Calculations on AgHg2GaS4 [I-42m, tetragonal] ((001) in-plane biaxial strain of +2%) with DFT-PBEsol yield an E_strain of 2.914 meV atom⁻¹ and a mean in-plane stress σ∥ (positive = tensile) of 1.002 GPa.
With DFT-r2SCAN, we obtain for Sc5Zr [P-62m, hexagonal] a volume of 24 Å³/atom.
Calculations on Ba6EuCl2F12 [P-6, hexagonal] with DFT-r2SCAN yield an energy above hull (E_hull) of 9 meV atom⁻¹, a cohesive energy (E_coh) of 5.32 eV atom⁻¹ and a volumetric mass density of 5.31 g cm⁻³.
With DFT-r2SCAN, we obtain for VGe [P2_13, cubic] an average net Bader charge per V atom of 0.85 e and an average net Bader charge per Ge atom of -0.85 e.
With DFT-HSE06, we obtain for Sc7BCl12 [R3, rhombohedral] a calculated band gap of 0.9 eV.
With DFT-r2SCAN, we obtain for Sr3In2Si4 [C2/m] an average net Bader charge per Sr atom of 1.35 e, an average net Bader charge per In atom of 0.08 e and an average net Bader charge per Si atom of -1.05 e.
Calculations on CaAg2Ga4 [I4/mmm, tetragonal] with rVV10 yield an electronic density of states near the Fermi level (within about 0.2 eV) of 0.438 states/eV per atom.
Calculations on electrons in SrO2 [Pnma] with HSE06 with spin–orbit coupling yield a S (300 K, doping 1e+18 cm⁻³) of -555 uV/K, a S (300 K, doping 1e+19 cm⁻³) of -358 uV/K, a S (300 K, doping 1e+20 cm⁻³) of -174 uV/K and a S (300 K, doping 1e+21 cm⁻³) of -56 uV/K.
With r²SCAN+U, we obtain for Ba2NiO4 [I4/mmm, tetragonal] (remark: without LO-TO splitting) a top zone-centre optical mode of 435 cm-1.
Calculations on Hf2CrAl [P4/mmm, tetragonal] with DFT-r2SCAN yield a ħω_p of 3.47 eV, a √⟨v_F²⟩ of 3.63 ×10⁵ m/s, a figure of merit ρ0λ of 16.4 ×10⁻¹⁶ Ω m², a minimum plasma frequency of 2.89 eV, a Drude plasma energy (maximum over directions) of 3.73 eV and a ρ × λ (best axis) of 14.1 ×10⁻¹⁶ Ω m².
Calculations on Ca2NF [Fd-3m, cubic] with DFT-r2SCAN yield a phonon free energy at 50 K of 48 meV atom⁻¹, a phonon free energy at 100 K of 46 meV atom⁻¹, a phonon free energy at 200 K of 35 meV atom⁻¹, a phonon free energy at 298 K of 15 meV atom⁻¹, a phonon free energy at 600 K of -87 meV atom⁻¹ and a phonon free energy at 1000 K of -281 meV atom⁻¹.
Calculations on an indium substitutional on cadmium (In_Cd) in ordered CdSn0.5Si0.5As2 [I-4, tetragonal] (2a site at (0, 0, 0)) with r²SCAN+rVV10 with HSE06 band edges yield an E(+1/0) - E_VBM of 0.91 eV and an E_CBM - E(+1/0) of 0.00 eV.